First-principles data

Formula & Space group & System & Theory & Theoretical E$_{gap}$ [eV] \\
\hline
WFe$_{3}$Si$_{2}$ & P4/mmm, tetragonal & +0.75% uniaxial strain parallel to [100] & HSE12 & 0.00 \\